CuAgZnIn (F-43m) / HSE12 (remark: without LO-TO splitting) / maximum zone-center phonon frequency (no LO-TO splitting) 150 cm^-1
Rb2CeCu3Te5 (C2/m) / r²SCAN+rVV10 / formation energy per atom -0.8 eV atom⁻¹
LaAuZn2 (Cmcm) / r²SCAN / unscreened Drude plasma energy 3.97 eV / smallest eigenvalue of the unscreened plasma frequency tensor 3.51 eV / lowest plasmon energy 12.43 eV / −Re(ε)/Im(ε) at a wavelength of 633 nm 0.07 / solar energy absorption of an opaque layer 38 % / visible light transmittance of a 10 nm film 21 %
ordered SnS0.4Te0.6 (Cm) / PBEsol (remark: without LO-TO splitting) / maximum zone-center phonon frequency (no LO-TO splitting) 207 cm^-1
Ba3InHf2O9 (P-3m1) / HSE06 / largest sphere-integrated O moment magnitude 0.14 Bohr magnetons
ZnxCd1−xSe (x = 0.625)/ZnS1−xTex (x = 0.625) heterojunction on a (001) Zn0.625Cd0.375Se substrate / HSE06+SOC / band offset CBM(ZnS0.375Te0.625) − CBM(Zn0.625Cd0.375Se) 0.638 eV / band offset VBM(Zn0.625Cd0.375Se) − VBM(ZnS0.375Te0.625) -0.589 eV / theoretical band gap of Zn0.625Cd0.375Se 1.85 eV / theoretical band gap of ZnS0.375Te0.625 1.90 eV
Sr2GaGeN (P2_1/m) / r²SCAN / formation energy per atom -0.8 eV atom⁻¹
PtCu6Ga2 (C2/c) / r²SCAN / mean Bader atomic volume of platinum 18.9 Å^3 / mean Bader atomic volume of copper 11.9 Å^3 / mean Bader atomic volume of gallium 12.2 Å^3
Mg6Bi2AsN (Fm-3m), holes / HSE06+SOC / thermoelectric power at 600 K and a carrier density of 1e+18 cm⁻³ 441 μV/K / thermoelectric power at 600 K and a carrier density of 1e+19 cm⁻³ 301 μV/K / thermoelectric power at 600 K and a carrier density of 1e+20 cm⁻³ 145 μV/K / thermoelectric power at 600 K and a carrier density of 1e+21 cm⁻³ 88 μV/K
Ni8SnAs2 (P-1) / r²SCAN / free-carrier plasma frequency 3.03 eV / root mean square (RMS) electron velocity on the Fermi surface 2.78 ×10⁵ m/s / product of resistivity and mean free path 16.1 ×10⁻¹⁶ Ω m² / lowest free-carrier plasma energy 2.42 eV / plasma frequency along the direction where it is highest 3.69 eV / ρλ product along the best axis 11.2 ×10⁻¹⁶ Ω m²
Hf3TiFe8 (R3m) / PBEsol+DMFT / largest paramagnetic-state d-shell local moment at long times 0.942 Bohr magnetons / maximum instantaneous local moment of a d shell 2.030 Bohr magnetons / quasiparticle mass renormalisation 2.147
FeCo2Ga4 (I4/mmm) / r²SCAN / imaginary part of the dielectric function at 633 nm 16
rock-salt BaO (Fm-3m) / r²SCAN+rVV10 / highest AO figure of merit for longitudinal acoustic waves 2.48 10⁻¹⁵ s³/kg / largest Brillouin scattering figure of merit n⁷p²/ρv 67.0 10⁻⁹ m² s/kg / pressure derivative of the average refractive index (dn/dP) 2.59 10⁻³ per GPa / largest stress-optical coefficient 7.17 per TPa
Li5AlSi2O8 (C2) / r²SCAN / number of electrons in occupied 3p states per Al atom 0.7 / centroid of the occupied Al 3p PDOS (E_VBM = 0) -4.29 eV / number of electrons in occupied 3p states per Si atom 0.9 / centroid of the occupied Si 3p PDOS (E_VBM = 0) -3.80 eV / number of electrons in occupied 2p states per O atom 5.3 / centroid of the occupied O 2p PDOS (E_VBM = 0) -2.31 eV
NaTlSr2I6 (R3) / r²SCAN+rVV10 / main component Vzz of the EFG tensor at Na 0.045 ×10²¹ V/m² / quadrupole asymmetry parameter for sodium 0.00 / absolute value of the nuclear quadrupole coupling constant of sodium 0.112 MHz / position of the highest-frequency peak in the sodium NQR spectrum 0.056 MHz / main component Vzz of the EFG tensor at Tl 2.96 ×10²¹ V/m² / quadrupole asymmetry parameter for thallium 0.00
Hf4N3 (R-3m) / r²SCAN with the coupling to phonons / electronic heat capacity coefficient γel (r2SCAN functional) 7.41 mJ/(mol K²)
Sr2Mg3Ag2 (C2/m) / r²SCAN / shortest Mg–Ag bond length 2.86 Å / shortest Sr–Ag bond length 3.25 Å
AuIn8Sn2 (C2/m) / r²SCAN / imaginary part of the dielectric constant due to interband transitions at 0.5 eV 182 / imaginary part of the dielectric constant due to interband transitions at 0.75 eV 112 / imaginary part of the dielectric constant due to interband transitions at 1 eV 73 / imaginary part of the dielectric constant due to interband transitions at 1.25 eV 48 / imaginary part of the dielectric constant due to interband transitions at 1.5 eV 38 / imaginary part of the dielectric constant due to interband transitions at 2 eV 22
ThSb(111) slab (Fm-3m), terminated by a half-occupied layer of Sb, with Th beneath / r²SCAN+rVV10 / surface energy σ 1.6 J/m²
τ-MnAl (P4/mmm) / r²SCAN+rVV10 / volume 13 Å³ per atom
Cs3Pu2Br9 (P-3m1) / r²SCAN+rVV10 / theoretical direct gap Eg^dir 1.07 eV / theoretical SOC-corrected band gap 0.90 eV
CaGe3S4 (Pm), -2.4% biaxial strain parallel to (010) / BEEF-vdW / strain energy Es 5.924 meV/atom / ⟨σ∥⟩ (tension positive) -1.604 GPa
SrMgI4 (P2/m) / r²SCAN shifted to the HSE06 gap+SOC / n (λ = 589 nm, E nearly ⊥ bc) 2.01 / refractive index along the b axis at 589 nm 2.04 / refractive index at 589 nm at 9° to the c axis 2.05
ordered In1.5Al0.5F3 (Fmmm) / r²SCAN / E_hull 110 meV/atom / cohesive energy Ec 4.17 eV atom⁻¹ / density 4.72 g cm⁻³